Simulation summary

| Formula | Symmetry | lab value | Theory | Result |
|---|---|---|---|---|
| TlBa7(BO3)6 | R-3 | - | r2SCAN | energy above the convex hull 7 meV atom⁻¹; crystal binding energy relative to isolated atoms 6.05 eV atom⁻¹; total DOS at the Fermi energy 0.37 per eV per atom; unrenormalised electronic heat capacity coefficient 27.8 mJ/(mol K²); density 5.19 g/cc; energy of formation including the spin-orbit interaction -2.778 eV atom⁻¹ |
| ZrNi2P2 | P-3m1 | - | r2SCAN | energy above the convex hull 9 meV atom⁻¹; crystal binding energy relative to isolated atoms 5.36 eV atom⁻¹; total DOS at the Fermi energy 0.55 per eV per atom; unrenormalised electronic heat capacity coefficient 6.50 mJ/(mol K²); density 6.28 g/cc |
| Ca2YAg | P4mm | - | r2SCAN | energy above the convex hull 56 meV atom⁻¹; crystal binding energy relative to isolated atoms 2.91 eV atom⁻¹; total DOS at the Fermi energy 0.60 per eV per atom; unrenormalised electronic heat capacity coefficient 5.60 mJ/(mol K²); density 3.54 g/cc |
| Cd2SnSiAs4 | I-42m | - | r2SCAN+rVV10 | energy above the convex hull 48 meV atom⁻¹; crystal binding energy relative to isolated atoms 3.03 eV atom⁻¹; total DOS at the Fermi energy 0.015 per eV per atom; unrenormalised electronic heat capacity coefficient 0.24 mJ/(mol K²); density 5.41 g/cc; energy of formation including the spin-orbit interaction -0.136 eV atom⁻¹ |
| MnAu2 | Cmcm | MnAu2 (body-centred tetragonal, I4/mmm): density = 15.33 g/cm³ (powder, Debye-Scherrer X-ray diffraction) | r2SCAN | energy above the convex hull 31 meV atom⁻¹; crystal binding energy relative to isolated atoms 3.63 eV atom⁻¹; total DOS at the Fermi energy 0.30 per eV per atom; unrenormalised electronic heat capacity coefficient 2.10 mJ/(mol K²); density 14.76 g/cc; energy of formation including the spin-orbit interaction -0.283 eV atom⁻¹ |
| L10 MnIr | P4/mmm | - | r2SCAN | energy above the convex hull 0.0 meV atom⁻¹; crystal binding energy relative to isolated atoms 5.65 eV atom⁻¹; total DOS at the Fermi energy 0.47 per eV per atom; unrenormalised electronic heat capacity coefficient 2.20 mJ/(mol K²); density 15.14 g/cc; energy of formation including the spin-orbit interaction -0.471 eV atom⁻¹ |
| V5Mo2 | C2/m | - | r2SCAN | energy above the convex hull 4 meV atom⁻¹; crystal binding energy relative to isolated atoms 5.03 eV atom⁻¹; total DOS at the Fermi energy 1.14 per eV per atom; unrenormalised electronic heat capacity coefficient 18.90 mJ/(mol K²); density 7.63 g/cc |
| Tl2AcS8 | C2/m | - | r2SCAN+rVV10 | energy above the convex hull 89 meV atom⁻¹; crystal binding energy relative to isolated atoms 3.65 eV atom⁻¹; total DOS at the Fermi energy 0.24 per eV per atom; unrenormalised electronic heat capacity coefficient 6.3 mJ/(mol K²); density 5.14 g/cc; energy of formation including the spin-orbit interaction -0.609 eV atom⁻¹ |